Simulation summary

ordered Hg₀.₅Zn₀.₅Se (P6₃mc, hexagonal)
functional: PBEsol
cell volume (8 atoms): 204.7 Å³

Ni₇Zn₃ (C2/m, monoclinic)
functional: BEEF-vdW
unit cell volume (Z = 2): 235.7 Å³

CdFeO₂ (P4/mmm, tetragonal)
functional: PBEsol
unit-cell volume: 45.78 Å³
number of atoms in the cell: 4
volume per atom: 11.44 Å³

LuGaO₃ (R32, rhombohedral)
functional: PBEsol
volume of the conventional unit cell (hexagonal axes, 30 atoms): 347.5 Å³
volume per atom: 11.58 Å³

CsDyS2 (P63/mmc)
functional: HSE06
unit cell volume: 232.3 Å³
number of atoms in the cell: 8

MgPbSSe (P4/mmm, tetragonal)
functional: PBEsol
volume of the conventional unit cell: 94.68 Å³
number of formula units Z: 1
volume per atom: 23.67 Å³

In₆GaAs₆Sb (R3m, rhombohedral)
functional: PET-OMat-S (machine-learned potential)
volume of the conventional unit cell (hexagonal axes): 1252 Å³
number of atoms in the cell: 42

beta-Na₃SbS₄
functional: r²SCAN
cell volume V: 369.7 Å³
number of formula units Z: 2